- PtCd3 [C2/m]: MACE-MPA-0 (machine-learned potential) volume of the unit cell (Z = 2) 155.1 Å³
- trigonal Cd1 Hg1 S1 Se1 [#156]: LDA volume of the unit cell 314.6 Å³, number of atoms in the cell 12
- tetragonal Ca1 Ru2 Si2 [#139]: r2SCAN volume of the unit cell 168.6 Å³, number of formula units Z 2
- monoclinic Al1 As7 Ga2 In5 P1 [#6]: PET-MAD-S 1.6 (machine-learned potential) volume of the unit cell 414.5 Å³, number of formula units Z 1
- orthorhombic La4 S1 Sn1 Te2 [#74]: r2SCAN+rVV10 volume of the unit cell 1029 Å³, number of atoms in the cell 32
- Sr2Rh3ZnGa4 [P-4m2]: r2SCAN volume of the unit cell 192.7 Å³, number of atoms in the cell 10
- AuCuAl2Se4 [I-4]: HSE06 volume of the unit cell (16 atoms) 369.3 Å³
- LaY2Al [Amm2]: r2SCAN volume of the unit cell (Z = 4) 456.6 Å³
- monoclinic caesium germanium chloride (CsGeCl3) [#14]: r2SCAN+rVV10 volume of the unit cell 644.0 Å³, number of atoms in the cell 20, volume per atom 32.20 Å³
- VMoSi4 [P4/mmm]: r2SCAN volume of the unit cell 77.76 Å³, number of atoms in the cell 6
- monoclinic K2 S4 Se1 [#12]: r2SCAN+rVV10 volume of the unit cell 349.9 Å³, number of formula units Z 2
- orthorhombic As3 P2 Sr8 [#65]: r2SCAN+rVV10 volume of the unit cell 829.1 Å³, number of atoms in the cell 26
- orthorhombic Cd4 Se3 Te1 [#25]: Stillinger-Weber (force field) volume of the unit cell 233.3 Å³, number of formula units Z 1
- rhombohedral Lu1 O1 Si1 [#166]: optB88-vdW volume of the unit cell (hexagonal axes) 297.4 Å³, number of formula units Z 6, volume per atom 16.52 Å³
- Li2Pd2Sn [R-3m]: PBE volume of the unit cell (hexagonal axes, Z = 3) 239.8 Å³
- rhombohedral Ta2 W5 [#166]: EAM (force field) volume of the unit cell (hexagonal axes, 21 atoms) 343.5 Å³, volume per atom 16.36 Å³
- rhombohedral Cu1 O3 Y1 [#167]: r2SCAN+U volume of the unit cell (hexagonal axes, 30 atoms) 320.1 Å³, volume per atom 10.67 Å³
- NaCl-type indium(II) selenide: PET-OMAD-S (machine-learned potential) volume of the unit cell 196.2 Å³, number of atoms in the cell 8
- WC-type tantalum mononitride: r2SCAN volume of the unit cell 21.54 Å³, number of atoms in the cell 2, volume per atom 10.77 Å³
- monoclinic Au2 Mg4 Pd3 [#12]: r2SCAN volume of the unit cell 293.9 Å³, number of formula units Z 2
- ScNi [Pnma]: r2SCAN volume of the unit cell 130.4 Å³, number of atoms in the cell 8
- tetragonal Ru2 Ta1 Zr1 [#123]: r2SCAN volume of the unit cell 65.76 Å³, number of atoms in the cell 4, volume per atom 16.44 Å³
- tetragonal Ir4 Pd3 V1 [#139]: PET-OMat-S (machine-learned potential) volume of the unit cell (16 atoms) 232.3 Å³, volume per atom 14.52 Å³
- L12 ScPt3: revTPSS volume of the unit cell 61.84 Å³, number of formula units Z 1
- B1 holmium mononitride: B3LYP volume of the unit cell (Z = 4) 117.3 Å³
- orthorhombic gadolinium trifluoride (GdF3) [#59]: r2SCAN volume of the unit cell 96.08 Å³, number of atoms in the cell 8
- tetragonal Ag1 Ge1 P2 [#122]: MACE-MPA-0 (machine-learned potential) volume of the unit cell 343.1 Å³, number of formula units Z 4
- PdPt2S6 [P-31m]: r2SCAN+rVV10 volume of the unit cell 166.2 Å³, number of atoms in the cell 9
- triclinic C13H14BrCuN3O6 [#2]: r2SCAN+rVV10 volume of the unit cell (76 atoms) 734.2 Å³
- CsMgAs [P4/nmm]: LDA volume of the unit cell (6 atoms) 170.9 Å³, volume per atom 28.48 Å³
- hcp zinc metal [#194]: PBE volume of the unit cell (2 atoms) 30.22 Å³
- tetragonal Ga1 Nb1 O6 Sr2 [#87]: MACE-MPA-0 (machine-learned potential) volume of the unit cell (Z = 2) 254.9 Å³